DFT results

tetragonal Ga4Co3Fe [P4/mmm] | PBEsol+DMFT | electronic heat capacity coefficient γ: 41.192 mJ/(mol K²)
hexagonal Ni3Mg2As [P6_3/mmc] | PBEsol+DMFT | electronic heat capacity coefficient γ: 12.696 mJ/(mol K²)
tetragonal ZnNiPt2 (100) [I4/mmm], 3.9 Å thick | PBEsol+DMFT | electronic heat capacity coefficient γ: 15.800 mJ/(mol K²)
Nb5Fe [P4/mmm] | PBEsol+DMFT | electronic heat capacity coefficient γ: 20.310 mJ/(mol K²)